First-principles data

KCaP (space group P4/nmm)
functional: r2SCAN meta-GGA
cell volume V: 187.6 Å³
number of atoms in the cell: 6
volume per atom: 31.27 Å³